## MoO(PO$_4$) in Cc
HSE06 hybrid DFT results
electronic contribution to the dielectric constant: 3.61
optical index n: 1.90
Δn: 0.099
below-gap reflectance: 0.096
α$_{el}$: 9.63 Å³ per formula unit

## BaPd$_5$Ag$_7$ in Imm2
r2SCAN meta-GGA results
N_5d(E$_F$) of Ba in states/(eV·Ba atom): 0.21
N_4d(E$_F$) of Pd in states/(eV·Pd atom): 0.37
N_4d(E$_F$) of Ag in states/(eV·Ag atom): 0.038

## amorphous Si84B16 oxynitride with 52% N
r2SCAN+rVV10 results
remark: a learned potential made the glass
longitudinal acoustic velocity: 8.24 km s⁻¹
shear wave velocity: 4.77 km s⁻¹

## Ti$_2$FeRh$_9$ in P4/mmm
r2SCAN meta-GGA results
plasma energy: 5.22 eV
root-mean-square Fermi velocity: 4.50 ×10⁵ m/s
ρ·λ: 8.92 ×10⁻¹⁶ Ω m²
smallest intraband plasma frequency: 4.72 eV
ħω_p (max): 5.45 eV
best-axis ρλ: 8.28 ×10⁻¹⁶ Ω m²

## CdMgZn$_2$Te$_4$ in I$\bar{4}$
r2SCAN meta-GGA results
V/N: 31 Å³ per atom

## MnRhO$_4$ in P2$_1$/c
r2SCAN+U results
mass density: 6.24 g/cm3
energy above the lowest-energy combination of other phases: 21 meV per atom
DOS at E$_F$: 0.11 per eV per atom

## Ba$_2$Nb$_5$O$_9$(001)/InN(11$\bar{2}$0)
r2SCAN+rVV10 results
remark: this method failed a lab check: work of separation
W$_{sep}$: 1.96 J/m²

## CuMnTe$_4$O$_{10}$ in P4$_2$/nbc
r2SCAN+U results
bulk modulus K: 54 GPa

## 2D heterostructure SiH/GaSe
HSE06 with r2SCAN's spin-orbit shift results
theoretical energy gap of GaSe: 2.983 eV
theoretical energy gap of SiH: 2.907 eV

## Sr2MgUO6 in P21/c, O vacancy, site 4e at 0.18 0.21 0.46, in the growth that favours it most
r2SCAN with HSE06 band edges results
remark: further charges may be stable
energy of formation for net charge +2 with the electron chemical potential at the VBM: -2.94 eV

## AgInTe$_2$ in I$\bar{4}$2m
DFT (PBEsol) results
remark: doubtful
static ε$_r$: 14
expt.: AgInTe2 (I-42d): static permittivity = 16.1 (298 K)

## Sc4Rh3Pt in R-3m
r2SCAN meta-GGA results
unscreened intraband plasma energy: 5.37 eV
lowest bulk plasmon energy: 11.07 eV
plasmonic quality factor −ε$_1$/ε$_2$ at 633 nm: 0.61
opaque-surface solar absorptance α$_{sol}$: 41 %
daylight transmittance of a 10 nm film: 49 %
spectral width of the indefinite-permittivity range: 0.00 eV

## P42/mnm SnO2(110) on I4/mmm Ba2ZrO4(001)
r2SCAN+rVV10 results
W$_{sep}$: 1.03 J/m²
shortest film–substrate distance: 1.96 angstrom
interface dipole (ID): 2.37 eV

## Ti3Si in P63/mmc
r2SCAN meta-GGA results
principal EFG component V$_{zz}$ at the Ti site: -4.03 ×10²¹ V/m²
electric field gradient asymmetry η at the titanium nucleus: 0.41
magnitude of C$_Q$(Ti): 24.1 MHz
highest ν$_{NQR}$(Ti): 5.08 MHz
principal EFG component V$_{zz}$ at the Si site: -1.59 ×10²¹ V/m²
electric field gradient asymmetry η at the silicon nucleus: 0.00

## HfZn$_5$ in P$\bar{6}$2m
r2SCAN meta-GGA results
interband ε$_2$ averaged over 800–2500 nm: 34

## La$_3$Co$_2$ScO$_9$ in P$\bar{3}$m1
r2SCAN+U results
ΔE$_{hull}$: 35 meV per atom
mass density: 6.92 g/cm3